Calculated properties

Within r²SCAN, TaSiAs [P4/nmm] is found to have a density of 10.10 g/cm³, an energy above competing phases of 207 meV/atom, a cohesive energy of 5.50 eV/atom and a states at Fermi level of 0.36 per eV per atom.